Simulation summary

[r2SCAN+rVV10] Ge1 Pb2 S4 (space group P2₁/c, No. 14): unit cell volume = 700.3 Å³, number of formula units Z = 4
[r²SCAN] Sn4Si7C (space group Pm): unit cell volume (Z = 1) = 268.8 Å³
[PBEsol] Mg1 Pt2 Sn1 Sr1 (space group I4̄m2, No. 119): unit cell volume (10 atoms) = 218.4 Å³
[r²SCAN] CaThOs4P4 (space group P4/mmm): conventional cell volume = 166.2 Å³, number of formula units Z = 1, volume per atom = 16.62 Å³
[LDA] P1 Ti1 (space group P6₃/mmc, No. 194): cell volume = 117.7 Å³, number of atoms in the cell = 8
[LDA] RuIr2NbO8 (space group Cmmm): unit-cell volume = 258.0 Å³, number of atoms in the cell = 24
[PET-MAD-S 1.6 (machine-learned potential)] TiTaRu2 (space group P4/mmm): conventional cell volume (Z = 1) = 61.02 Å³, volume per atom = 15.26 Å³
[PBE] B1 In1 N1 Sb1 (space group Cm, No. 8): unit cell volume (Z = 2) = 160.9 Å³, volume per atom = 20.12 Å³
[r²SCAN] CsGdO2 (space group P63/mmc): unit cell volume = 152.7 Å³, number of atoms in the cell = 8
[r²SCAN] Al2 P1 Sb1 (space group Cm, No. 8): volume of the conventional unit cell = 393.6 Å³, number of formula units Z = 4
[MACE-MPA-0+D3(BJ) (machine-learned potential)] Cd4 Sn1 Te5 (space group R3m, No. 160): volume of the unit cell (hexagonal axes) = 1113 Å³, number of formula units Z = 3, volume per atom = 37.09 Å³
[r2SCAN+rVV10] Ga1 S3 Se2 Y6 (space group C2/m, No. 12): volume of the unit cell (24 atoms) = 544.3 Å³
[r2SCAN+D3(BJ)-ATM] Ru1 Y1 (space group Pm3̄m, No. 221): unit cell volume (2 atoms) = 38.61 Å³, volume per atom = 19.30 Å³
[r²SCAN] At4 O12 Pb1 (space group P1̄, No. 2): conventional cell volume = 269.6 Å³, number of formula units Z = 1
[PBEsol+D3(BJ)] anticotunnite Li₂S: volume of the unit cell = 161.1 Å³, number of formula units Z = 4
[r²SCAN] Y6Si5 (space group Ibam): volume of the conventional unit cell = 1049 Å³, number of atoms in the cell = 44
[r²SCAN] CuMo2O7 (space group P2/c): cell volume (60 atoms) = 912.6 Å³
[MACE-MPA-0 (machine-learned potential)] Au2 Hf1 Mg1 Si2 (space group P6̄m2, No. 187): cell volume = 104.9 Å³, number of formula units Z = 1, volume per atom = 17.48 Å³
[SevenNet-0 (machine-learned potential)] α-Sn2P2O7 (space group P21/c): cell volume V (22 atoms) = 355.3 Å³
[r²SCAN] C1 Hf2 In2 (space group P6₃/mmc, No. 194): unit cell volume = 194.5 Å³, number of atoms in the cell = 10
[r²SCAN] CuInSn (space group F-43m): unit cell volume (12 atoms) = 255.9 Å³
[LDA] TaPtS4 (space group P2/m): conventional cell volume (Z = 1) = 111.9 Å³
[r²SCAN] F11 Sr1 Te2 (space group Ibam, No. 72): unit cell volume = 969.4 Å³, number of formula units Z = 4, volume per atom = 17.31 Å³
[r2SCAN+rVV10] As2 Ba1 Tl4 (space group Cmmm, No. 65): unit cell volume (14 atoms) = 413.0 Å³